{"compound": "RhPt3Ga2", "space_group": "Pmc21", "method": "r²SCAN", "ΔE_hull [meV atom⁻¹]": 0.0, "crystal binding energy relative to isolated atoms [eV/atom]": 5.26, "DOS(EF) [per eV per atom]": 0.42, "bare electronic specific heat coefficient γ [mJ/(mol K²)]": 5.94, "mass density [g/cm^3]": 15.7, "energy of formation including the spin-orbit interaction [eV/atom]": -0.534}
{"compound": "FePt2Be", "space_group": "P4/mmm", "method": "r²SCAN", "ΔE_hull [meV atom⁻¹]": 0.0, "crystal binding energy relative to isolated atoms [eV/atom]": 5.53, "DOS(EF) [per eV per atom]": 0.34, "bare electronic specific heat coefficient γ [mJ/(mol K²)]": 3.20, "mass density [g/cm^3]": 14.96, "energy of formation including the spin-orbit interaction [eV/atom]": -0.556}